Computed values

Crystal, Symmetry, Case, Functional, Remark, Result, measured
NaLiCO3, P1, -, r2SCAN, -, formation energy per atom -1.95 eV atom⁻¹, -
Y2MgMnO6, No. 14, -, r²SCAN+U, -, pressure coefficient of the band gap dE_g/dP 30.8 meV/GPa; calculated volumetric deformation potential of the energy gap -5.57 eV; calculated volume deformation potential of the minimum direct band gap -4.18 eV; fractional change in magnetic moment per fractional change in volume 0.38; bulk modulus 181 GPa, -
Fm-3m PbF2(110) on P21/c As2Se3(010), -, -, r²SCAN+rVV10, -, work of separation per unit area 0.362 J m⁻²; shortest nearest-neighbor distance across the interface 2.92 Å; dipole-induced potential shift at the interface -0.139 eV, -
HgN6, No. 5, fixed ZnN6 cell, HSE06, -, lowest q = 0 optical phonon frequency ν_opt (minus sign if imaginary) -41.77 cm^-1, -
K2BaCdBiSb, I212121, -, HSE06, -, formation energy per atom -0.60 eV atom⁻¹, -
PtPS, No. 198, -, r2SCAN, -, R at λ = 450 nm 35 %; R at λ = 550 nm 30 %; R at λ = 633 nm 17 %; R at λ = 650 nm 20 %, -
Rb3CaMg2Br9, No. 164, -, r²SCAN with spin–orbit coupling, -, valence-band Δ_SO 0.28 eV; spin splitting ΔE_VB 0.00 meV; valence-band linear Rashba/Dresselhaus spin-splitting coefficient 0.00 eV Å; spin-splitting energy ΔE (CB) 0.00 meV; conduction band spin splitting parameter α_c 0.00 eV Å, -
Ni3In2Se2 shandite, -, -, r2SCAN, -, electrical resistivity along the a axis at 300 K 31 μΩ cm; c-axis resistivity at 300 K 58 μΩ cm, -
B2 PdCu, -, "(111) in-plane biaxial strain of -1.5%, no out-of-plane cell relaxation", PET-OMAD-S (machine-learned potential), -, E_strained − E_unstrained 7.804 meV/atom; average in-plane stress (tensile positive) -6.707 GPa, -
C6H6AgLiN4, No. 14, -, r²SCAN+rVV10, -, electric field gradient V_zz at Li 0.088 ×10²¹ V/m²; Li-site field-gradient asymmetry parameter 0.44; size of the Li NMR quadrupolar coupling C_Q 0.085 MHz; highest Li NQR frequency 0.044 MHz; electric field gradient V_zz at Ag -33.5 ×10²¹ V/m²; Ag-site field-gradient asymmetry parameter 0.11, -
indium(III) phosphide, -, -, LAK, -, orientation-averaged shear modulus G 35.4 GPa; polycrystalline Young's modulus E 90.4 GPa; ν (polycrystalline) 0.276; stiffness matrix element C11 97.9 GPa; stiffness matrix element C12 52.1 GPa; stiffness matrix element C13 52.1 GPa, "shear modulus = 34 GPa, Young's modulus = 93.8 GPa (zincblende, isotropic polycrystal average), Poisson's ratio = 0.36, C11 = 102 GPa (zincblende), C12 = 56.1 GPa (298 K)"
manganese disilicide, No. 64, -, r2SCAN, -, net spin moment 0.01 Bohr magnetons per atom, -
K3Cu2Cl6, No. 71, -, r2SCAN, -, T_N 50 K; T_MF 82 K, -
rutile germanium oxide, No. 136, "carbon hopping between interstitial positions, +4 charge state", r2SCAN, -, migration energy barrier along the [0 0 1] direction 1.45 eV; upper-bound estimate of the three-dimensional migration energy barrier 2.73 eV, -
Ca2CuAuN, No. 11, -, r2SCAN, -, Cu–N nearest-neighbor distance 1.85 Å; Ca–N nearest-neighbor distance 2.35 Å; Cu–Au nearest-neighbor distance 2.49 Å, -
TlHfSe2, P-3m1, -, "a learned potential, harmonic, on a structure that the potential relaxed and DFT didn't", -, "frequency of the softest zone-centre optic mode with a machine-learning interatomic potential (negative when imaginary) 28 cm^-1; highest Γ-point phonon frequency without LO-TO splitting (machine-learning potential) 226 cm^-1; MLIP-predicted frequency of the softest cell-doubling mode (negative for an unstable mode) 18 cm^-1; MLIP minimum phonon frequency ω_min (negative if imaginary, otherwise 0) 0 cm^-1; phonon ω_max (MLIP) 228 cm^-1; ⟨ω_ph⟩ (ML potential) 115 cm^-1", -
ZnMnGa4Se8, No. 5, -, r²SCAN+rVV10, -, average phonon frequency of the Zn atoms 143 cm^-1; average phonon frequency of the Mn atoms 169 cm^-1; average phonon frequency of the Ga atoms 178 cm^-1; average phonon frequency of the Se atoms 153 cm^-1, -
Cs2SeI6, No. 225, -, PET-MAD-S 1.6 (machine-learned potential), without LO-TO splitting, highest optical phonon frequency at Γ 180 cm^-1, -
strontium hexafluoroaurate, No. 115, p-type carriers, r²SCAN with spin–orbit coupling, -, max. power factor/τ (T = 300 K) 9.2 ×10¹⁰ W/(m K² s); max. power factor/τ (T = 600 K) 14 ×10¹⁰ W/(m K² s); max. power factor/τ (T = 900 K) 14 ×10¹⁰ W/(m K² s), -
TlBS3, No. 14, -, r2SCAN, -, calculated E_g^dir 2.16 eV; calculated E_g (with SOC) 1.84 eV, -
inverse perovskite Ca3SnO, -, (110) plane strained biaxially by +1.5%, LDA, -, E_strained − E_unstrained 4.149 meV/atom; average in-plane stress (tensile positive) 2.085 GPa, -
Cd6Te5S, No. 8, (101) surface, r²SCAN+rVV10, -, γ_surf 0.39 J m⁻², -
Y4C7, No. 14, 300 K, r2SCAN, -, v_median of heat carriers along the axis of largest κ 2.1 km/s; median lifetime of phonons carrying heat along the best-conducting direction 9.2 ps, -
La2InSi2, No. 55, "(110) surface, top layer In, then Si", r2SCAN, -, direction-averaged surface stress (tensile positive) 0.8 N/m, -
SrNi3Sn2, No. 194, -, r2SCAN, -, Ni–Sn nearest-neighbor distance 2.49 Å; smallest nickel–nickel separation d_min 2.66 Å; Sr–Sn nearest-neighbor distance 3.34 Å, -
Cs3(HPO4)(H2PO4), No. 8, -, r²SCAN shifted to the HSE06 gap, -, b-axis refractive index at 589 nm 1.57; principal refractive index at 589 nm (40° from a) 1.57; refractive index at 589 nm at 21° to the c axis 1.60, -
Cs2UTa3O12, No. 166, -, r2SCAN, -, formation energy per atom -2.92 eV atom⁻¹, -
RhPtGe2, No. 26, -, r2SCAN, -, electric field gradient V_zz at Rh 4.48 ×10²¹ V/m², -
LaNi12B6, No. 36, -, r2SCAN, -, interband ε_2 at 3 eV 10; interband ε_2 at 5 eV 8.5, -
Na3Ag3Sb2, No. 166, -, r²SCAN+rVV10 shifted to the HSE06 gap, -, ordinary-ray index of refraction at a wavelength of 589 nm 3.97; real part of the refractive index for E ∥ c at 589 nm 5.38, -
RbK2OCl, No. 127, -, DSH, -, calculated smallest valence-to-conduction band gap at the same k-point 4.371 eV, -
CaVAs2O8, C2/m, "(100) surface, 8.0 Å film", HSE06, -, calculated bandgap energy 1.89 eV, -